Calculated properties

| crystal | space group | functional | result |
|---|---|---|---|
| SrNbO2N | P42/mcm | r2SCAN meta-GGA | closest Nb–O contact distance 2.02 Å; closest Nb–N contact distance 2.03 Å; closest Sr–O contact distance 2.69 Å; closest Sr–N contact distance 2.71 Å |
| Na2Fe3Cl8 (sodium iron chloride) | R-3, No. 148 | r2SCAN+U | closest Fe–Cl contact distance 2.45 Å; closest Na–Cl contact distance 2.79 Å |
| Sc4Sb2O | I4/mmm, No. 139 | r2SCAN meta-GGA | closest Sc–O contact distance 2.10 Å; closest Sc–Sb contact distance 2.92 Å |
| SmErIn2Se4 | P2/m | r2SCAN+rVV10 | closest Er–Se contact distance 2.84 Å; closest Sm–Se contact distance 2.91 Å; closest In–Se contact distance 3.22 Å |
| KNdSiS4 | P21, No. 4 | r2SCAN+rVV10 | closest Si–S contact distance 2.09 Å; closest Nd–S contact distance 2.85 Å; closest K–S contact distance 3.21 Å |
| GaZr4S8 (gallium zirconium sulfide) | F-43m, No. 216 | r2SCAN meta-GGA | closest Ga–S contact distance 2.33 Å; closest Zr–S contact distance 2.54 Å |
| Ni3SnSe2S2 | C2, No. 5 | r2SCAN meta-GGA | closest Ni–S contact distance 2.20 Å; closest Ni–Se contact distance 2.35 Å; closest Sn–S contact distance 2.49 Å |
| FeNb2O6 (iron niobium oxide) | P21/c, No. 14 | r2SCAN+U | closest Nb–O contact distance 1.79 Å; closest Fe–O contact distance 2.03 Å |